DFT results

| crystal | space group | system | functional | remark | result |
|---|---|---|---|---|---|
| MgHgTe2 | Pmn21, No. 31 | positive charge carriers (holes) | r²SCAN+SOC | The undoped crystal's own electrons and holes change the coefficient by 10 μV/K or more up to 10¹⁸ per cm³ at 900 K, and the second set's often at heavier doping and lower temperature too. Those values hang on the gap, and on giving electrons and holes the same relaxation time. r2SCAN usually makes a gap too narrow. HSE06 gives these bands a gap of 1.14 eV | thermoelectric power at room temperature and a carrier density of 1e+18 cm⁻³ 458 μV/K; thermoelectric power at room temperature and a carrier density of 1e+19 cm⁻³ 272 μV/K; thermoelectric power at room temperature and a carrier density of 1e+20 cm⁻³ 128 μV/K; thermoelectric power at room temperature and a carrier density of 1e+21 cm⁻³ 25 μV/K |
| α-BaSn(PO4)2 | - | positive charge carriers (holes) | r²SCAN+SOC | - | thermoelectric power at room temperature and a carrier density of 1e+18 cm⁻³ 678 μV/K; thermoelectric power at room temperature and a carrier density of 1e+19 cm⁻³ 480 μV/K; thermoelectric power at room temperature and a carrier density of 1e+20 cm⁻³ 287 μV/K; thermoelectric power at room temperature and a carrier density of 1e+21 cm⁻³ 116 μV/K |
| BeSiSb2 | I-42d, No. 122 | positive charge carriers (holes) | r²SCAN+SOC | The undoped crystal's own electrons and holes change the coefficient by 10 μV/K or more up to 10¹⁸ per cm³ at 600 K and up to 10¹⁹ at 900 K, and the second set's often at heavier doping and lower temperature too. Those values hang on the gap, and on giving electrons and holes the same relaxation time. r2SCAN usually makes a gap too narrow. HSE06 gives these bands a gap of 0.73 eV | thermoelectric power at room temperature and a carrier density of 1e+18 cm⁻³ 388 μV/K; thermoelectric power at room temperature and a carrier density of 1e+19 cm⁻³ 201 μV/K; thermoelectric power at room temperature and a carrier density of 1e+20 cm⁻³ 71 μV/K |
| MoO2F2 | Pmc21, No. 26 | positive charge carriers (holes) | HSE06+SOC | - | thermoelectric power at room temperature and a carrier density of 1e+18 cm⁻³ 636 μV/K; thermoelectric power at room temperature and a carrier density of 1e+19 cm⁻³ 438 μV/K; thermoelectric power at room temperature and a carrier density of 1e+20 cm⁻³ 239 μV/K; thermoelectric power at room temperature and a carrier density of 1e+21 cm⁻³ 56 μV/K |
| Y(NH3)(BH4)3 | Cmc21, No. 36 | positive charge carriers (holes) | HSE06+SOC | - | thermoelectric power at room temperature and a carrier density of 1e+18 cm⁻³ 658 μV/K; thermoelectric power at room temperature and a carrier density of 1e+19 cm⁻³ 460 μV/K; thermoelectric power at room temperature and a carrier density of 1e+20 cm⁻³ 265 μV/K; thermoelectric power at room temperature and a carrier density of 1e+21 cm⁻³ 97 μV/K |
| Rb3ScF6 | Fm-3m, No. 225 | free carriers (electrons) | HSE06+SOC | - | thermoelectric power at room temperature and a carrier density of 1e+18 cm⁻³ -412 μV/K; thermoelectric power at room temperature and a carrier density of 1e+19 cm⁻³ -220 μV/K; thermoelectric power at room temperature and a carrier density of 1e+20 cm⁻³ -73 μV/K |
| HoAl3 | Pm-3m | electrons | r²SCAN+SOC | The undoped crystal's own electrons and holes change the coefficient by 10 μV/K or more up to 10²¹ per cm³ at 300 K, up to 10²¹ at 600 K and up to 10²¹ at 900 K, and the second set's often at heavier doping and lower temperature too. Those values hang on the overlap, and on giving electrons and holes the same relaxation time. r2SCAN can close a real gap. In the DFT code and without spin-orbit coupling, HSE06 gives these bands no gap | thermoelectric power at room temperature and a carrier density of 1e+18 cm⁻³ 0 μV/K; thermoelectric power at room temperature and a carrier density of 1e+19 cm⁻³ 0 μV/K; thermoelectric power at room temperature and a carrier density of 1e+20 cm⁻³ 0 μV/K; thermoelectric power at room temperature and a carrier density of 1e+21 cm⁻³ 0 μV/K |
| B1 NaF | - | positive charge carriers (holes) | HSE06+SOC | The holes are so heavy that they may hop rather than move in bands, which the calculation assumes | thermoelectric power at room temperature and a carrier density of 1e+18 cm⁻³ 780 μV/K; thermoelectric power at room temperature and a carrier density of 1e+19 cm⁻³ 582 μV/K; thermoelectric power at room temperature and a carrier density of 1e+20 cm⁻³ 386 μV/K; thermoelectric power at room temperature and a carrier density of 1e+21 cm⁻³ 206 μV/K |
| MgS2O7 | P-1 | holes | HSE06+SOC | The holes are so heavy that they may hop rather than move in bands, which the calculation assumes | thermoelectric power at room temperature and a carrier density of 1e+18 cm⁻³ 748 μV/K; thermoelectric power at room temperature and a carrier density of 1e+19 cm⁻³ 550 μV/K; thermoelectric power at room temperature and a carrier density of 1e+20 cm⁻³ 351 μV/K; thermoelectric power at room temperature and a carrier density of 1e+21 cm⁻³ 146 μV/K |
| Sc2Zr8O19 | P-4m2, No. 115 | positive charge carriers (holes) | r²SCAN+SOC | The holes are so heavy that they may hop rather than move in bands, which the calculation assumes | thermoelectric power at room temperature and a carrier density of 1e+18 cm⁻³ 686 μV/K; thermoelectric power at room temperature and a carrier density of 1e+19 cm⁻³ 487 μV/K; thermoelectric power at room temperature and a carrier density of 1e+20 cm⁻³ 290 μV/K |
| KAsF6 | R-3, No. 148 | free carriers (electrons) | r²SCAN+SOC | - | thermoelectric power at room temperature and a carrier density of 1e+18 cm⁻³ -480 μV/K; thermoelectric power at room temperature and a carrier density of 1e+19 cm⁻³ -284 μV/K; thermoelectric power at room temperature and a carrier density of 1e+20 cm⁻³ -114 μV/K; thermoelectric power at room temperature and a carrier density of 1e+21 cm⁻³ -28 μV/K |
| CaMg3Si4O12 | C2, No. 5 | free carriers (electrons) | r²SCAN+SOC | - | thermoelectric power at room temperature and a carrier density of 1e+18 cm⁻³ -396 μV/K; thermoelectric power at room temperature and a carrier density of 1e+19 cm⁻³ -206 μV/K; thermoelectric power at room temperature and a carrier density of 1e+20 cm⁻³ -65 μV/K |
| Hg3BeTe4 | I-42m, No. 121 | positive charge carriers (holes) | HSE06+SOC | - | thermoelectric power at room temperature and a carrier density of 1e+18 cm⁻³ 387 μV/K; thermoelectric power at room temperature and a carrier density of 1e+19 cm⁻³ 221 μV/K; thermoelectric power at room temperature and a carrier density of 1e+20 cm⁻³ 93 μV/K; thermoelectric power at room temperature and a carrier density of 1e+21 cm⁻³ 25 μV/K |
| Y4Si2O7S3 | I41/amd, No. 141 | free carriers (electrons) | r²SCAN+SOC | - | thermoelectric power at room temperature and a carrier density of 1e+18 cm⁻³ -556 μV/K; thermoelectric power at room temperature and a carrier density of 1e+19 cm⁻³ -359 μV/K; thermoelectric power at room temperature and a carrier density of 1e+20 cm⁻³ -172 μV/K |
| Ag2CdSiTe3S | Cm, No. 8 | free carriers (electrons) | HSE06+SOC | - | thermoelectric power at room temperature and a carrier density of 1e+18 cm⁻³ -256 μV/K; thermoelectric power at room temperature and a carrier density of 1e+19 cm⁻³ -96 μV/K; thermoelectric power at room temperature and a carrier density of 1e+20 cm⁻³ -47 μV/K |
| Ba(N3)Cl | P21/m, No. 11 | positive charge carriers (holes) | HSE06+SOC | The holes are so heavy that they may hop rather than move in bands, which the calculation assumes | thermoelectric power at room temperature and a carrier density of 1e+18 cm⁻³ 781 μV/K; thermoelectric power at room temperature and a carrier density of 1e+19 cm⁻³ 582 μV/K; thermoelectric power at room temperature and a carrier density of 1e+20 cm⁻³ 384 μV/K; thermoelectric power at room temperature and a carrier density of 1e+21 cm⁻³ 192 μV/K |
| BaAuScSe3 | P21/m, No. 11 | positive charge carriers (holes) | r²SCAN+SOC | The undoped crystal's own electrons and holes change the coefficient by 10 μV/K or more up to 10¹⁹ per cm³ at 600 K and up to 10²⁰ at 900 K, and the second set's often at heavier doping and lower temperature too. Those values, of which some even have their sign reversed, hang on the gap, and on giving electrons and holes the same relaxation time. r2SCAN usually makes a gap too narrow. HSE06 gives these bands a gap of 0.87 eV | thermoelectric power at room temperature and a carrier density of 1e+18 cm⁻³ 446 μV/K; thermoelectric power at room temperature and a carrier density of 1e+19 cm⁻³ 255 μV/K; thermoelectric power at room temperature and a carrier density of 1e+20 cm⁻³ 103 μV/K; thermoelectric power at room temperature and a carrier density of 1e+21 cm⁻³ 16 μV/K |
| Ba3Hf2TiO9 | P-3m1, No. 164 | free carriers (electrons) | r²SCAN+SOC | - | thermoelectric power at room temperature and a carrier density of 1e+18 cm⁻³ -609 μV/K; thermoelectric power at room temperature and a carrier density of 1e+19 cm⁻³ -412 μV/K; thermoelectric power at room temperature and a carrier density of 1e+20 cm⁻³ -229 μV/K; thermoelectric power at room temperature and a carrier density of 1e+21 cm⁻³ -96 μV/K |
| Sr3B6O11F2 | P21 | holes | HSE06+SOC | The holes are so heavy that they may hop rather than move in bands, which the calculation assumes | thermoelectric power at room temperature and a carrier density of 1e+18 cm⁻³ 754 μV/K; thermoelectric power at room temperature and a carrier density of 1e+19 cm⁻³ 556 μV/K; thermoelectric power at room temperature and a carrier density of 1e+20 cm⁻³ 357 μV/K; thermoelectric power at room temperature and a carrier density of 1e+21 cm⁻³ 152 μV/K |
| Sr3Lu4O9 | R3 | electrons | r²SCAN+SOC | - | thermoelectric power at room temperature and a carrier density of 1e+18 cm⁻³ -384 μV/K; thermoelectric power at room temperature and a carrier density of 1e+19 cm⁻³ -196 μV/K; thermoelectric power at room temperature and a carrier density of 1e+20 cm⁻³ -60 μV/K |
| GaO | P41212 | holes | r²SCAN+SOC | The holes are so heavy that they may hop rather than move in bands, which the calculation assumes | thermoelectric power at room temperature and a carrier density of 1e+18 cm⁻³ 824 μV/K; thermoelectric power at room temperature and a carrier density of 1e+19 cm⁻³ 626 μV/K; thermoelectric power at room temperature and a carrier density of 1e+20 cm⁻³ 427 μV/K; thermoelectric power at room temperature and a carrier density of 1e+21 cm⁻³ 226 μV/K |
| La3BiO7 | Cmcm, No. 63 | positive charge carriers (holes) | HSE06+SOC | - | thermoelectric power at room temperature and a carrier density of 1e+18 cm⁻³ 634 μV/K; thermoelectric power at room temperature and a carrier density of 1e+19 cm⁻³ 436 μV/K; thermoelectric power at room temperature and a carrier density of 1e+20 cm⁻³ 244 μV/K; thermoelectric power at room temperature and a carrier density of 1e+21 cm⁻³ 92 μV/K |
| Ca2Zr3O8 | C2/m, No. 12 | positive charge carriers (holes) | HSE06+SOC | - | thermoelectric power at room temperature and a carrier density of 1e+18 cm⁻³ 744 μV/K; thermoelectric power at room temperature and a carrier density of 1e+19 cm⁻³ 545 μV/K; thermoelectric power at room temperature and a carrier density of 1e+20 cm⁻³ 348 μV/K; thermoelectric power at room temperature and a carrier density of 1e+21 cm⁻³ 159 μV/K |
| IrGeP | Pmn21, No. 31 | free carriers (electrons) | r²SCAN+SOC | The undoped crystal's own electrons and holes change the coefficient by 10 μV/K or more up to 10¹⁸ per cm³ at 300 K, up to 10²⁰ at 600 K and up to 10²⁰ at 900 K, and the second set's often at heavier doping and lower temperature too. Those values, of which some even have their sign reversed, hang on the gap, and on giving electrons and holes the same relaxation time. r2SCAN usually makes a gap too narrow. HSE06 gives these bands a gap of 0.45 eV | thermoelectric power at room temperature and a carrier density of 1e+18 cm⁻³ -143 μV/K; thermoelectric power at room temperature and a carrier density of 1e+19 cm⁻³ -314 μV/K; thermoelectric power at room temperature and a carrier density of 1e+20 cm⁻³ -154 μV/K; thermoelectric power at room temperature and a carrier density of 1e+21 cm⁻³ -41 μV/K |